Crystal; Space group; Theory; Remark; Result
Hf₂CuH₂; I4/mmm, no. 139; OFR2; -; "unit cell volume 116.7 Å³; number of atoms in the cell 10"
Co5Mo3; P4/mmm; SevenNet-l3i5 (machine-learned potential); "not the ground state; doubtful: it relaxed to a cell whose proportions differ from the given one's by over 8%"; "unit cell volume 101.9 Å³; number of atoms in the cell 8"
CsLuS₂; R3̄m, no. 166; PET-MAD-S 1.6 (machine-learned potential); -; "unit cell volume (hexagonal axes) 331.6 Å³; number of formula units Z 3"
SnCdSSe; R3m, no. 160; PET-OMAD-S (machine-learned potential); -; unit cell volume (hexagonal axes, 12 atoms) 275.6 Å³
Na₄Fe₂O₅; P1̄, no. 2; r2SCAN; -; "unit cell volume 156.1 Å³; number of atoms in the cell 11"
MgMnRh₂; R3̄m, no. 166; PET-OMat-S (machine-learned potential); -; "unit cell volume (hexagonal axes) 170.8 Å³; number of atoms in the cell 12; volume per atom 14.24 Å³"
Ti₆RhZn; Pm3̄, no. 200; r2SCAN; -; "unit cell volume 127.5 Å³; number of atoms in the cell 8; volume per atom 15.94 Å³"
hcp Ir; P6₃/mmc, no. 194; r2SCAN; -; "unit cell volume 28.72 Å³; number of atoms in the cell 2"